- Mg3(BO3)2 (Pnnm), Be on B's site: r2SCAN with HSE06 band edges 0–0 transition energy for electron capture starting from charge state 0 5.66 eV, dFC (electron capture, initial charge state 0) 1.51 eV, average phonon energy ⟨ħω⟩ for electron trapping at a defect of charge 0 80 meV, lower-bound estimate of the Huang–Rhys parameter S for electron trapping in charge state 0 18.9, classical nonradiative multiphonon (NMP) barrier for electron capture in charge state 0 2.84 eV, Eem (radiative e⁻ capture, initial charge 0) 4.15 eV